First-principles data

Sc4AgNi2Hg (R-3m) / r2SCAN meta-GGA / volume of the conventional unit cell (hexagonal axes): 436.7 Å³ / number of formula units Z: 3